{"formula": "C9H14Br4", "sg": "P-1", "xc": "r²SCAN+rVV10", "formation energy [eV/atom]": -0.11}
{"formula": "Cu6TaVS8", "sg": "P-4m2", "xc": "r2SCAN", "remark": "without LO-TO splitting", "highest zone-center phonon [cm-1]": 455}
{"formula": "HgSnSe", "sg": "Cmcm", "xc": "r²SCAN+rVV10", "reflectance (450 nm) [%]": 54, "reflectance (550 nm) [%]": 51, "reflectance (633 nm) [%]": 50, "reflectance (650 nm) [%]": 51}
{"formula": "CdZn2Te3", "sg": "Cc", "case": "Cd vacancy, in the growth that favours it most", "xc": "r²SCAN+rVV10 with HSE06 band edges", "remark": "further charges may be stable", "formation energy with Fermi level at valence band top (charge +4) [eV]": 2.98, "formation energy with Fermi level at valence band top (charge +3) [eV]": 2.35, "formation energy with Fermi level at valence band top (charge +2) [eV]": 2.15, "formation energy with Fermi level at valence band top (charge +1) [eV]": 3.06, "formation energy with Fermi level at valence band top (charge -1) [eV]": 2.40, "formation energy with Fermi level at valence band top (charge -2) [eV]": 2.62}
{"formula": "TiCu4Al", "sg": "Cmmm", "xc": "r2SCAN", "quadrupole coupling size (Al) [MHz]": 3.15, "highest NQR line (Al) [MHz]": 0.911}
{"formula": "HfVWSi6", "sg": "Fmm2", "xc": "HSE06", "density of states within about 0.2 eV of the Fermi level [states/eV per atom]": 0.182}
{"formula": "RuIrB2", "sg": "P-6m2", "xc": "r2SCAN", "plasma frequency [eV]": 5.69, "rms Fermi velocity [×10⁵ m/s]": 6.53, "resistivity times mean free path [×10⁻¹⁶ Ω m²]": 10.4, "lowest plasma frequency [eV]": 3.37, "highest plasma frequency [eV]": 6.55, "resistivity times mean free path along best axis [×10⁻¹⁶ Ω m²]": 7.89}
{"formula": "Fm-3m SrS(100) on I-42d SiO2(001)", "xc": "r²SCAN+rVV10 with HSE06 band edges", "valence offset (film less substrate) [eV]": 3.07, "conduction offset (film less substrate) [eV]": -1.34}